Computed values

Formula	Symmetry	Theory	Result
C6H4Br2O2S	No. 9	r2SCAN+rVV10	mean Bader charge (C) 0.27 e; mean Bader charge (H) 0.07 e; mean Bader charge (O) -1.14 e; mean Bader charge (S) 0.37 e; mean Bader charge (Br) 0.00 e
Sr2PdPt	P21/m	DFT-r2SCAN	mean Bader charge (Sr) 1.32 e; mean Bader charge (Pd) -1.13 e; mean Bader charge (Pt) -1.52 e
Zn3Cu6As4S12	No. 1	DFT-r2SCAN	mean Bader charge (Cu) 0.55 e; mean Bader charge (Zn) 0.95 e; mean Bader charge (As) 0.76 e; mean Bader charge (S) -0.77 e
Bi3Au2Ag4	No. 12	DFT-r2SCAN	mean Bader charge (Ag) 0.00 e; mean Bader charge (Au) -0.55 e; mean Bader charge (Bi) 0.36 e